According to HSE, trigonal Li2Mg(SeO3)2 (P-3) has a calculated E_gap of 5.4 eV.

According to r²SCAN, cubic BaNiSi (P213) (lattice parameters set to BaPdSi values) has a calculated E_gap of 0.0 eV.